{"formula": "Co3Ta4", "sg": "P6/mmm, No. 191", "xc": "r²SCAN", "density of states at the Fermi level [per eV per atom]": 1.01}
{"formula": "VGaLi2O4", "sg": "P-1, No. 2", "xc": "r2SCAN+U shifted to the HSE06 gap", "static refractive index n(0)": 1.94, "high-frequency relative permittivity": 3.75, "index of refraction n for 589 nm light": 1.99, "zero-frequency electronic birefringence Δn(0)": 0.189, "birefringence value (Δn) at λ = 589 nm": 0.247, "Abbe value": 20}
{"formula": "MgCsH3", "sg": "R-3m, No. 166", "xc": "r²SCAN", "hole effective mass in the ab plane [m_e]": 1.7, "hole mass parallel to the c-axis [m_e]": 0.86}
{"formula": "La3Co2Ga3", "sg": "C2/m", "case": "(010) surface, 6.5 Å film", "xc": "PBEsol+DMFT", "theoretical band gap E_g [eV]": 0.00}
{"formula": "FeYF6", "sg": "C2/m, No. 12", "case": "free-standing 2D crystal, 2 ML", "xc": "r2SCAN+rVV10", "cleavage energy E_cl [J m-2]": -0.10}
{"formula": "Au3Pt4", "sg": "R-3m, No. 166", "xc": "r²SCAN", "density of states within about 0.4 eV of the Fermi energy [states/eV per atom]": 0.927}
{"formula": "GaFeNiZnO5", "sg": "P3m1, No. 156", "xc": "r2SCAN+U", "calculated density [g/cc]": 5.74, "energy relative to the most stable decomposition products [meV/atom]": 155}
{"formula": "BiNiCrO5", "sg": "P-1", "xc": "HSE06", "theoretical E_g^dir [eV]": 2.08, "bandgap calculated with spin–orbit coupling (SOC) [eV]": 1.98}
{"formula": "cubic ScPd3 (111)/hexagonal Mg (0001) junction", "xc": "r2SCAN+rVV10", "work of separation W_sep [J m-2]": 2.71, "minimum interfacial distance [Å]": 2.50, "ΔΦ (ScPd3 relative to Mg) [eV]": 0.643}
{"formula": "ordered Ba0.5Sr0.5CeO3", "sg": "P2_1/m, No. 11", "xc": "r²SCAN", "conduction-band density-of-states effective mass [m_e]": 43, "conduction band effective density of states N_c at 300 K [cm⁻³]": 7.2e+21, "CB1–CB2 separation [eV]": 0.00, "effective hole mass [m_e]": 2.6, "effective hole mass for density of states calculations [m_e]": 3.9, "N_v at 300 K [cm⁻³]": 1.9e+20}
{"formula": "AgSrP", "sg": "P6_3/mmc, No. 194", "case": "electrons in the conduction band", "xc": "r2SCAN with spin–orbit coupling", "remark": "The undoped crystal's own electrons and holes change the coefficient by 10 μV/K or more up to 10¹⁸ per cm³ at 600 K and up to 10¹⁹ at 900 K, and the second set's often at heavier doping and lower temperature too. Those values, of which some even have their sign reversed, hang on the gap, and on giving electrons and holes the same relaxation time. r2SCAN usually makes a gap too narrow. HSE06 gives these bands a gap of 0.89 eV", "thermopower at 900 K for a doping level of 1e+18 cm⁻³ [μV K⁻¹]": 118, "thermopower at 900 K for a doping level of 1e+19 cm⁻³ [μV K⁻¹]": -341, "thermopower at 900 K for a doping level of 1e+20 cm⁻³ [μV K⁻¹]": -391, "thermopower at 900 K for a doping level of 1e+21 cm⁻³ [μV K⁻¹]": -205}
{"formula": "tetragonal HfO2 (100)/tetragonal AlInAs2 (100) [zincblende (110)] junction", "xc": "r2SCAN+rVV10", "work of separation W_sep [J m-2]": 1.26, "minimum interfacial distance [Å]": 1.72, "interfacial dipole shift [eV]": -2.47}